Task: estimate the r²SCAN result for orthorhombic ordered Ba₀.₂₅Ca₀.₇₅ (No. 47).
Answer: cohesive energy Ec 2.04 eV per atom and crystal density 2.21 g/cm^3

Q: What does r²SCAN give for orthorhombic Ca₃Al (No. 62)?
A: The cohesive energy Ec is 2.60 eV per atom and the crystal density is 1.75 g/cm^3.
Measurements on Ca3Al (amorphous) find a density of 1.8 g/cm³.

Task: estimate the r2SCAN+rVV10 result for Ba2S (P42/mnm).
Answer: cohesive energy Ec 4.02 eV per atom and crystal density 3.96 g/cm^3

Q: What does r²SCAN give for monoclinic Am(IO₃)₃ (No. 14)?
A: The cohesive energy Ec is 3.36 eV per atom, the crystal density is 6.11 g/cm^3 and the formation energy per atom including spin-orbit coupling is -0.923 eV per atom.

Q: What does AFQMC give for orthorhombic Ga₂BAs₃ (No. 44)?
A: The cohesive energy Ec is 3.690 eV per atom.

Q: What does AFQMC give for rhombohedral CsBrI₂ (No. 166)?
A: The cohesive energy Ec is 2.131 eV per atom.

Task: estimate the r²SCAN result for tetragonal SrLa₈ (No. 139).
Answer: cohesive energy Ec 3.64 eV per atom and crystal density 5.72 g/cm^3

Task: estimate the r2SCAN+rVV10 result for CaI4 (P-1).
Answer: cohesive energy Ec 2.68 eV per atom, crystal density 4.59 g/cm^3 and formation energy per atom including spin-orbit coupling -1.064 eV per atom